DFT results

Task: estimate the PET-MAD-S 1.6 (machine-learned potential) result for Zr2BC (#38).
Answer: cell volume V 101.0 Å³ and number of atoms in the cell 8

Task: estimate the r2SCAN+rVV10 result for AgAuO3 (Cc).
Answer: cell volume V 253.2 Å³ and number of formula units Z 4

Task: estimate the PET-MAD-S 1.6 (machine-learned potential) result for CGeSi6 (#156).
Answer: cell volume V (Z = 1) 142.8 Å³

Task: estimate the r2SCAN result for Hf3BN5 (#143).
Answer: cell volume V (Z = 7) 795.1 Å³